r²SCAN+rVV10 shifted to the HSE06 gap predicts that RbBaPSe4 (space group P2_1/m) has a refractive index in the long-wavelength limit of 2.21, a high-frequency relative permittivity of 4.89, an index of refraction at 589 nm of 2.34, a birefringence Δn at long wavelengths of 0.063, a Δn(589 nm) of 0.110 and a direct absorption edge (α = 1 μm⁻¹) of 2.57 eV. r²SCAN+U shifted to the HSE06 gap predicts that K2CaNiF6 (space group Fm-3m) has a refractive index in the long-wavelength limit of 1.45, a high-frequency relative permittivity of 2.11, an index of refraction at 589 nm of 1.46, an Abbe's number of 92, a direct absorption edge (α = 1 μm⁻¹) of 6.97 eV and a calculated absorption onset energy minus bandgap of 0.25 eV. r²SCAN+rVV10 shifted to the HSE06 gap gives C34H28Cl4Cu2N2O8 (space group P-1) a refractive index in the long-wavelength limit of 1.67, a high-frequency relative permittivity of 2.79, an index of refraction at 589 nm of 1.69, a birefringence Δn at long wavelengths of 0.139, a Δn(589 nm) of 0.145 and an Abbe's number of 41. r²SCAN+rVV10 shifted to the HSE06 gap predicts that C24H37AuCl4O10 (space group P-1) has a refractive index in the long-wavelength limit of 1.76, a high-frequency relative permittivity of 3.10, an index of refraction at 589 nm of 1.81, a birefringence Δn at long wavelengths of 0.169, a Δn(589 nm) of 0.196 and a direct absorption edge (α = 1 μm⁻¹) of 2.57 eV. r²SCAN shifted to the HSE06 gap gives Rb2In2As2O7 (space group P-3m1) a refractive index in the long-wavelength limit of 1.68, a high-frequency relative permittivity of 2.84, an index of refraction at 589 nm of 1.72, a birefringence Δn at long wavelengths of 0.032, a Δn(589 nm) of 0.038 and an Abbe's number of 27. r²SCAN+rVV10 shifted to the HSE06 gap predicts that K2LiSrBr5 (space group Cmc2_1) has a refractive index in the long-wavelength limit of 1.70, a high-frequency relative permittivity of 2.90, an index of refraction at 589 nm of 1.73, a birefringence Δn at long wavelengths of 0.012, a Δn(589 nm) of 0.013 and an Abbe's number of 37. r²SCAN+rVV10 shifted to the HSE06 gap gives cubic K3Sb a refractive index in the long-wavelength limit of 2.53, a high-frequency relative permittivity of 6.38, an index of refraction at 589 nm of 3.25, a direct absorption edge (α = 1 μm⁻¹) of 1.50 eV, a calculated absorption onset energy minus bandgap of 0.03 eV and a direct absorption edge (α = 10 μm⁻¹) of 2.18 eV. r²SCAN shifted to the HSE06 gap+SOC gives Na2PbP2O7 (space group P-1) a refractive index in the long-wavelength limit of 1.67, a high-frequency relative permittivity of 2.79, an index of refraction at 589 nm of 1.70, a birefringence Δn at long wavelengths of 0.021, a Δn(589 nm) of 0.025 and an Abbe's number of 34. r²SCAN+rVV10 shifted to the HSE06 gap predicts that C9H7FO2S (space group P-1) has a refractive index in the long-wavelength limit of 1.75, a high-frequency relative permittivity of 3.07, an index of refraction at 589 nm of 1.79, a birefringence Δn at long wavelengths of 0.402, a Δn(589 nm) of 0.446 and an Abbe's number of 28. r²SCAN+rVV10 shifted to the HSE06 gap predicts that C15H15BrN2O3 (space group P-1) has a refractive index in the long-wavelength limit of 1.78, a high-frequency relative permittivity of 3.16, an index of refraction at 589 nm of 1.83, a birefringence Δn at long wavelengths of 0.355, a Δn(589 nm) of 0.427 and an Abbe's number of 19. r²SCAN+U shifted to the HSE06 gap gives Ba2FeTeO6 (space group C2/m) a refractive index in the long-wavelength limit of 1.99, a high-frequency relative permittivity of 3.96, an index of refraction at 589 nm of 2.04, a birefringence Δn at long wavelengths of 0.027, a Δn(589 nm) of 0.042 and a direct absorption edge (α = 1 μm⁻¹) of 2.90 eV. r²SCAN+rVV10 shifted to the HSE06 gap gives Rb2TlPaTe4 (space group P2/m) a refractive index in the long-wavelength limit of 2.63, a high-frequency relative permittivity of 6.94, an index of refraction at 589 nm of 3.30, a birefringence Δn at long wavelengths of 0.435, a Δn(589 nm) of 0.994 and a direct absorption edge (α = 1 μm⁻¹) of 1.73 eV.